Computed values

Q: What does DFT (r2SCAN) give for thallium cadmium fluoride (Tl₄Cd₃F₁₀) (space group I4/mmm, no. 139)?
A: The n-type DOS effective mass is 2.0 m_e, the electron effective density of states (Nc) at room temperature is 6.9e+19 per cm³, the energy difference between the first and second conduction bands is 0.06 eV, the mh is 2.8 m_e, the valence-band density-of-states effective mass is 5.6 m_e and the VB effective density of states at room temperature is 3.3e+20 per cm³.